crystal & space group & functional & result \\
\hline
ScZrCoNi & F-43m, cubic & PBE & unit cell volume (16 atoms) 255.5 Å³ \\
Mn3Ru3In2C2 & P4mm, tetragonal & PBEsol & unit cell volume (Z = 1) 127.3 Å³; volume per atom 12.73 Å³ \\
ordered BaHf0.5Zr0.5Se3 & P-3m1, trigonal & SevenNet-l3i5 (machine-learned potential) & conventional cell volume 293.0 Å³; number of atoms in the cell 10; volume per atom 29.30 Å³ \\
FrLiHgTeSe & C222_1, orthorhombic & r2SCAN & volume of the unit cell (20 atoms) 652.5 Å³ \\
H2ZnO2 & P-3m1, trigonal & PBE+D3(BJ) & unit cell volume 40.79 Å³; number of formula units Z 1 \\
ordered VSe0.25S1.75 & P6_3mc, hexagonal & r²SCAN+rVV10 & unit-cell volume (24 atoms) 434.9 Å³ \\
Ti8Rh & I4/mmm & r2SCAN & unit cell volume 295.9 Å³; number of formula units Z 2 \\
TiSnO4 & Cmmm & rigid-ion Morse (force field) & volume of the conventional unit cell 134.4 Å³; number of formula units Z 2 \\